Computed values

When tetragonal Hf2ON2 in No. 139 is calculated with r²SCAN, the band edge's slope at 300 K (valence edge at a fixed lattice) is 0.10 meV/K, the band edge's zero point shift (valence edge at a fixed lattice) is 127 meV and the band edge's shift at 300 K (valence edge at a fixed lattice) is 144 meV.